DFT results

* trigonal ordered Hg0.5Cd0.5S in P3m1, no. 156: DFT-HSE06 volume 25.7 Å³ per atom